Task: estimate the DFT (r2SCAN) result for LaScAl<sub>2</sub> (P4/mmm).
Answer: volume 23.3 Å³/atom

Q: What does PBE0 give for the Ge–H complex (Ge<sub>Al</sub>–H<sub>i</sub>) in alpha-alumina (R-3c)?
A: The binding energy (positive if they attract) (Ge_Al(+1) + H_i(+1) → Ge_Al–H_i(+2)) is -0.42 eV, the binding energy (positive if they attract) (Ge_Al(+1) + H_i(-1) → Ge_Al–H_i(0)) is 1.40 eV, the binding energy (positive if they attract) (Ge_Al(0) + H_i(-1) → Ge_Al–H_i(-1)) is 1.54 eV and the binding energy (positive if they attract) (Ge_Al(-1) + H_i(-1) → Ge_Al–H_i(-2)) is 0.78 eV.

Q: What does DFT (r2SCAN) give for BaZn4Ga2 (Cmmm)?
A: The width of hyperbolic range is 0.00 eV and the mean interband ε2 from 800 to 2500 nm is 31.

Q: What does r2SCAN+rVV10 give for Y<sub>4</sub>MgS<sub>2</sub> (Cmcm)?
A: The elastic constant (C44) is 21.8 GPa, the elastic constant (C55) is 42.6 GPa and the elastic constant (C66) is 65.1 GPa.

Q: What does DFT (r2SCAN) give for YAl2Ge2 (P-3m1)?
A: The interband ε2 (3 eV) is 18 and the interband ε2 (5 eV) is 12.

Task: estimate the DFT (r2SCAN) result for Ba<sub>3</sub>MgAu (C2/m).
Answer: energy above hull 67 meV/atom, cohesive energy 2.56 eV/atom, density 4.67 g/cm³ and formation energy with spin-orbit coupling -0.306 eV/atom

Task: estimate the DFT (r2SCAN) result for ZrTi<sub>2</sub>In<sub>4</sub> (I4/mmm).
Answer: mean Bader charge (Zr) 1.26 e, mean Bader charge (Ti) 0.98 e and mean Bader charge (In) -0.81 e

Q: What does DFT (r2SCAN) give for Sc<sub>3</sub>RhGaAl<sub>2</sub>Sn<sub>2</sub> (Amm2)?
A: The volume is 19.4 Å³/atom.

Q: What does r2SCAN+rVV10 give for the (110) surface of Cd3Se2S (Cmc21)?
A: The surface energy is 0.47 J/m2.

Q: What does DFT (r2SCAN) give for ScPb<sub>2</sub>TaO<sub>6</sub> (P4/mmm) (at 4 GPa)?
A: The volume is 13.2 Å³/atom.

Q: What does DFT (r2SCAN) give for Fe<sub>3</sub>Al<sub>2</sub>Si<sub>3</sub> (P-1) (at 600 K)?
A: The frequency below which heat is carried (50%) is 97 cm-1 and the frequency below which heat is carried (90%) is 275 cm-1.

Task: estimate the DFT (r2SCAN) result for Fe<sub>2</sub>HfSb (P6<sub>3</sub>/mmc).
Answer: largest spin moment within a sphere 2.18 μB and best other order less best altermagnet -228 meV per magnetic atom

Task: estimate the GW (G₀W₀@r2SCAN) result for α-zinc thioaluminate.
Answer: computed band gap 3.98 eV
Measurements on it find a band gap of 3.42 eV (spinel).

Q: What does rVV10 give for B19 WIr (-2.25% biaxial strain in the (010) plane)?
A: The lowest optical phonon at the zone centre (negative if imaginary) is 100.2 cm⁻¹.

Q: What does hybrid DFT (HSE06) give for a N interstitial (N<sub>i</sub>) in glassy HfO (atomic ratio Hf:O = 33.3:66.7) (mean over sites) (remark: this method missed its lab check; a learned potential made the glass; only 2 of 6 sites gave a value)?
A: The vertical level above valence band (charge +1 to 0) is 4.26 eV and the vertical level below conduction band (charge +1 to 0) is 1.42 eV.

Q: What does DFT (r2SCAN) give for MnCo<sub>3</sub>Sb<sub>12</sub> (R-3)?
A: The formation energy is -0.11 eV/atom.

Task: estimate the hybrid DFT (HSE06) result for hcp aluminum (P6<sub>3</sub>/mmc) (+1.6% uniaxial strain along [0001]) (remark: doubtful).
Answer: energy relative to the unstrained cell 1.952 meV/atom

Task: estimate the r2SCAN+rVV10 result for Y<sub>3</sub>Sb<sub>2</sub>As (I4/mmm).
Answer: plasma frequency 1.87 eV, rms Fermi velocity 5.90 ×10⁵ m/s, resistivity times mean free path 85.1 ×10⁻¹⁶ Ω m², lowest plasma frequency 1.80 eV, highest plasma frequency 2.00 eV and resistivity times mean free path along best axis 74.6 ×10⁻¹⁶ Ω m²

Q: What does DFT (r2SCAN) give for W<sub>2</sub>Mn<sub>5</sub>AlB<sub>2</sub> (P4/mbm)?
A: The states at the Fermi level is 0.53 per eV per atom.

Task: estimate the DFT (r2SCAN) result for LaRhPd<sub>2</sub>Al<sub>4</sub> (R-3m).
Answer: interband ε2 (0.5 eV) 59, interband ε2 (0.75 eV) 56, interband ε2 (1 eV) 28, interband ε2 (1.25 eV) 23, interband ε2 (1.5 eV) 18 and interband ε2 (2 eV) 12

Q: What does DFT (r2SCAN) give for Na<sub>4</sub>P<sub>2</sub>O<sub>7</sub> (P2<sub>1</sub>2<sub>1</sub>2<sub>1</sub>)?
A: The formation energy is -2.42 eV/atom.
Experiment gives it a formation enthalpy of -3188 kJ/mol (298 K).

Task: estimate the r2SCAN+rVV10 result for Cs<sub>4</sub>LaAc<sub>3</sub>S<sub>8</sub> (R-3m).
Answer: elastic constant (C11) 72.9 GPa, elastic constant (C12) 23.6 GPa, elastic constant (C13) 24.6 GPa, elastic constant (C33) 62.6 GPa, elastic constant (C44) 21.0 GPa and elastic constant (C14) -8.3 GPa

Q: What does r2SCAN+rVV10 give for In<sub>5</sub>Cl<sub>9</sub>(01-12)/SnSe(100) (Pnma)?
A: The work of separation is 0.186 J/m², the shortest distance across is 3.36 Å and the interface dipole is 0.270 eV.

Q: What does r2SCAN+rVV10 with HSE06 band edges give for a N-on-Te substitution (NTe) in ZnBeTe<sub>2</sub> (Pmn2<sub>1</sub>) (site 2a at 0 0.39 0.27, in the growth that favours it most)?
A: The formation energy with Fermi level in mid gap is 2.03 eV.

Task: estimate the HSE06+D3 result for BeSe (P4/nmm) (-1% uniaxial strain along [100]).
Answer: computed smallest direct gap 3.536 eV, energy relative to the unstrained cell 0.840 meV/atom and uniaxial stress, positive in tension -1.349 GPa
In experiments on unstrained BeSe (zincblende, F-43m), the smallest direct gap is 5.5 eV (direct gap at zone centre).

Task: estimate the DFT (r2SCAN) result for Ti<sub>8</sub>NbMo<sub>2</sub> (C2/m).
Answer: elastic constant (C11) 167 GPa, elastic constant (C12) 106 GPa, elastic constant (C13) 106 GPa, elastic constant (C22) 158 GPa, elastic constant (C23) 106 GPa and elastic constant (C33) 155 GPa

Q: What does DFT (r2SCAN) give for AgAsO<sub>4</sub> (C2/c) (at 300 K)?
A: The lattice thermal conductivity is 9.2 W/(m K), the isotopically pure lattice thermal conductivity is 9.3 W/(m K), the lattice thermal conductivity in 100 nm grains is 6.1 W/(m K), the lattice thermal diffusivity is 4.6 mm²/s, the isochoric heat capacity is 2.01 MJ/(m³ K) and the heat capacity weighted anharmonic linewidth percent of frequency is 1.4.

Q: What does DFT (r2SCAN) give for V6Mn5Fe (Immm)?
A: The log moment slope with log volume is 1.74 and the hydrostatic bulk modulus is 92.3 GPa.

Task: estimate the hybrid DFT (HSE06) result for HfFe<sub>6</sub>Ge<sub>4</sub>Si<sub>2</sub> (P6/mmm).
Answer: magnetic moment 0.00 μB/atom

Task: estimate the r2SCAN+U+rVV10 shifted to the HSE06 gap result for MnFe<sub>2</sub>I<sub>6</sub>Br<sub>2</sub> (P-3).
Answer: refractive index at long wavelengths 2.21, electronic permittivity 4.89, refractive index at 589 nm 2.93, birefringence at long wavelengths 0.051, birefringence at 589 nm 0.406 and onset of direct absorption at 1 per μm 2.13 eV

Q: What does DFT (PBEsol) give for ZnPb<sub>3</sub>Se<sub>2</sub>Te<sub>2</sub> (R3m)?
A: The formation energy is -0.37 eV/atom.

Task: estimate the DFT (r2SCAN) result for La<sub>4</sub>PdIn (C2/c).
Answer: colour CIELAB (L*) 84, colour CIELAB (a*) -2, colour CIELAB (b*) 5 and colour CIELAB (C*) 6